At the rMS-RPBEl level, Os3As2 in P-3m1 shows a near-Fermi-level density of states (DOS, window half-width ≈ 0.2 eV) of 0.701 states/eV per atom.

According to DFT-r2SCAN, ZrTi2Pd9 intermetallic in P4/mmm, #123 has a mean imaginary dielectric constant ε₂ due to interband transitions at wavelengths of 800 to 2500 nm of 24.

At the DFT-r2SCAN level, Pb-site Bi (Bi_Pb) in SrPb2Te3 (strontium lead telluride) in C2/m, #12 (1 in 10) shows a lattice parameter along the a axis of 8.120 Å, a lattice parameter b of 13.98 Å, a lattice constant c of 4.654 Å, a ⟨dNN⟩ (dopant site, 6-fold coordination) of 3.248 Å and a ΔV/V (per-atom volumes) of 0.032 %.

According to DFT-r2SCAN, Y5RhPd2 in Pbam has an unscreened plasma energy of the conduction electrons of 2.54 eV, a lowest unscreened intraband plasma energy over electric-field directions of 2.06 eV, a lowest plasmon energy of 11.84 eV, a plasmonic figure of merit −ε′/ε″ at 633 nm of 0.37, a solar absorptance of an opaque sample of 43 % and a daylight transmission at 10 nm thickness of 38 %.

At the r2SCAN+SOC level, cubic CsGeBr3 in Pm-3m, #221 shows a valence-band spin splitting of 0.00 meV, a linear-in-k valence-band spin-splitting parameter of 0.00 eV Å, a CB split-off energy of 0.21 eV, a CB spin splitting of 0.00 meV and a conduction-band spin-splitting constant α of 0.00 eV Å.

At the DFT-r2SCAN level, Ni2Rh4IrPt intermetallic in P4/mmm, #123 shows a volume-normalized absorption cross section of a small nanosphere in water (400–700 nm) of 8.1 μm²/μm³ and a volume-normalized absorption cross section of a small nanosphere in water (700–1350 nm) of 1.8 μm²/μm³.

According to DFT-r2SCAN, AgAlSnTeS3 in P1, #1 has a formation energy per atom of -0.62 eV/atom.

At the r2SCAN+U level, Ni2MnGeO6 in R3 shows an incompressibility of 219 GPa.

According to r2SCAN with HSE06 band edges, Mo on Mg's site in Mg3MoN4 in Pmn21 (site 4b at 0.25 0.33 0.5, in equilibrium with the phases into which the crystal would decompose) has a formation energy in the +4 charge state with the Fermi level at the valence band maximum of -3.23 eV, a formation energy in the +3 charge state with the Fermi level at the valence band maximum of -2.42 eV, a formation energy in the +2 charge state with the Fermi level at the valence band maximum of -0.96 eV, a formation energy in the +1 charge state with the Fermi level at the valence band maximum of 1.20 eV, a formation energy in the 0 charge state with the Fermi level at the valence band maximum of 4.19 eV and a formation energy in the -1 charge state with the Fermi level at the valence band maximum of 8.00 eV.

At the DFT-r2SCAN level, the (010) surface of TlCo2Te2 in Cmmm shows an E_vac − E_VBM of 3.32 eV.

At the DFT-r2SCAN level, Tl3Sr2PaO6 (thallium strontium protactinium oxide) in C2/m, #12 shows a number of electrons in occupied 5f states per Pa atom of 1.5, a centre of gravity of the occupied Pa 5f states with respect to the top of the valence band of -1.43 eV, a number of electrons in occupied 2p states per O atom of 4.9 and a centre of gravity of the occupied O 2p states with respect to the top of the valence band of -1.69 eV.

At the DFT-r2SCAN level, Sc4RuIr3 intermetallic in I4/mmm, #139 shows a Fermi-level DOS including spin-orbit effects of 0.30 per eV per atom and a cohesive energy with SOC of 6.17 eV/atom.

According to DFT-r2SCAN, MnTh2N3 (manganese thorium nitride) in Immm, #71 has a number of electrons in occupied 3d states per Mn atom of 5.4, a band center ε_3d − EF of occupied Mn states of -3.31 eV, a number of electrons in occupied 6d states per Th atom of 1.9, a band center ε_6d − EF of occupied Th states of -3.86 eV, a number of electrons in occupied 5f states per Th atom of 0.6 and a band center ε_5f − EF of occupied Th states of -2.94 eV.

According to DFT-r2SCAN, Pd6AuTe in Fm-3m has a formation energy per atom of -0.15 eV/atom.

At the DFT-r2SCAN level, La3Pd intermetallic in Pnma, #62 shows a bandwidth of hyperbolic dispersion of 0.00 eV and a mean imaginary dielectric constant ε₂ due to interband transitions at wavelengths of 800 to 2500 nm of 55.

According to r2SCAN+rVV10, a-As–Te–Se (22 at.% As, 66 at.% Te and 12 at.% Se) (remark: a learned potential made the glass; its conductivities tend to be high) has a glass-limit thermal conductivity at room temperature from Cahill's formula of 0.24 W/m-K, a κ_min (Cahill-Pohl, high-T limit) of 0.24 W/m-K, a longitudinal acoustic velocity of 2.18 km/s and a shear sound velocity of 1.19 km/s.

At the r2SCAN+U level, AgCo2F6 (silver cobalt fluoride) in P-1, #2 shows a hole mass mh at 2 degrees from [1−10] of 3.5 m_e, a hole mass mh at 9 degrees from [110] of 8.6 m_e and a hole effective mass mh* at 7° from the (001) normal of 46 m_e.

According to r2SCAN+SOC, holes in Gd2S3-type Sc2O3 has a Seebeck coefficient (1e+18 cm⁻³ doping, 600 K) of 753 μV/K, a Seebeck coefficient (1e+19 cm⁻³ doping, 600 K) of 555 μV/K, a Seebeck coefficient (1e+20 cm⁻³ doping, 600 K) of 357 μV/K and a Seebeck coefficient (1e+21 cm⁻³ doping, 600 K) of 160 μV/K.

At the DFT-r2SCAN level, IrAgB (iridium silver boride) in Fdd2, #43 shows an elastic constant C11 of 277 GPa, an elastic constant C12 of 152 GPa, an elastic constant C13 of 182 GPa, an elastic constant C22 of 353 GPa, an elastic constant C23 of 133 GPa and an elastic constant C33 of 326 GPa.

At the r2SCAN+rVV10 level, PbPtTe (lead platinum telluride) in P213, #198 shows a computed band-gap energy of 0.00 eV.

According to r2SCAN+rVV10, C14H8ClCuN4 in P2/c, #13 has an a-axis hole effective mass of 3.3 m_e.

At the HSE06+D3(BJ) level, CuSbS4 in C2/c, #15 shows a computed band-gap energy of 1.50 eV.

According to PET-OMAD-S (machine-learned potential), Pb3ZnSTeSe2 in Amm2, #38 (remark: doubtful: the cell and its end members may not have kept one structure) has a ΔH_mix relative to Pb3ZnSTe3 (Amm2) and Pb3ZnSSe3 (Amm2) of 28.86 meV per atom.

At the HSE06+D3(BJ) level, an atomically thin sheet of InSbSSe2 in P3m1, #156 (2 layers) (remark: doubtful) shows an E_vac − E_VBM of 5.01 eV.

According to DFT-r2SCAN, La2Y2Ag intermetallic in I4/mmm, #139 has a N(EF) of 0.91 per eV per atom.

At the r2SCAN+rVV10 level, CrTe2 (chromium telluride) in P63mc, #186 shows a shear elastic modulus of 13.6 GPa, a Young's modulus E of 36.3 GPa, a Poisson coefficient of 0.34, a crystal density of 6.45 g/cm^3, a B of 36.4 GPa and a Ranganathan–Ostoja-Starzewski anisotropy index of 1.1.

According to r2SCAN+rVV10, a-SiLaTiOx (Si:La:Ti = 56:30:14) (remark: a learned potential made the glass) has a volumetric mass density of 3.97 g/cm^3.

According to DFT-HSE06, Cs2H2As2O7 in C2/c, #15 has a computed Eg (direct) of 5.78 eV and a computed band-gap energy (incl. SOC) of 5.78 eV.

At the DFT-HSE06 level, Rb2AlF5 (rubidium aluminum fluoride) in Pnma, #62 shows a computed Eg (direct) of 9.06 eV.

At the G0W0+BSE level, MgSc2ZrO6 in R3 shows a binding energy of the first direct exciton of 0.951 eV, a photon energy of the first optically allowed exciton resonance of 6.210 eV and an index of refraction n at a wavelength of 589 nm accounting for electron-hole attraction of 2.036.

At the r2SCAN+rVV10 level, C4H12Cl4N2Pt in Cmce, #64 shows an energy separation ΔE to the next valence band of 0.00 eV.

At the DFT-HSE06 level, KNi(N2HS2)(CN)2 in P21/c, #14 shows a computed band-gap energy of 2.46 eV.